| compound | space group | functional | DD-r²SCANH direct–fundamental gap difference E_g,dir − E_g [eV] |
|---|---|---|---|
| hafnium tin oxide HfSn2O6 | #136 | DD-r2SCANH with spin-orbit coupling | 0.00 |